Calculated properties

Crystal	Symmetry	Method	Remark	Result
Na5Hg2	Ibam	DFT (PBE)	-	total magnetic moment 0.00 μB per formula unit
Ag2CoSiTe4	I-4	DFT (r2SCAN)	not the ground state	total spin moment per formula unit 3.00 μB
NiAgBi2	P-3m1	r2SCAN+rVV10	-	total spin moment 0.00 μB/formula unit
KAuCl3	C2/m	r2SCAN+rVV10	-	magnetic moment 0.00 μB/formula unit
TmFe4Ge2	P42/mnm	DFT (r2SCAN)	4f moments left out	magnetic moment 9.82 μB/formula unit
TcP	P-6m2	DFT (r2SCAN)	-	total spin moment 0.00 μB/formula unit
Cu2Fe2Co2Sn3Ge	Pmm2	AM05	another spin order may be lower	magnetic moment per formula unit 2.44 μB
MgTi2CN2	P-3m1	DFT (r2SCAN)	-	net magnetic moment 0.00 μB per formula unit
GdScO3	P3m1	LAK	another spin order may be lower	magnetic moment per formula unit 7.0 μB
BaPt2Ga2	P21/c	DFT (r2SCAN)	-	net magnetic moment 0.00 μB/formula unit
ScVSi	P4/nmm	DFT (r2SCAN)	-	magnetic moment 0.59 μB per formula unit
Ta2Fe3Co	P63/mmc	DFT (r2SCAN)	-	net moment 8.20 μB/formula unit
GeSeS	P42mc	vdW-DF-cx	-	total spin moment per formula unit 0.00 μB
MnFeCoNi9	Amm2	DFT (PBEsol)	another spin order may be lower	total spin moment 13.52 μB per formula unit
filled skutterudite PrFe4P12	-	DFT (LDA)	4f moments left out	total magnetic moment per formula unit 0.00 μB
Fe4Co6MnNi5	Fmmm	DFT (LDA)	doubtful; another spin order may be lower	net magnetic moment 17.16 μB/formula unit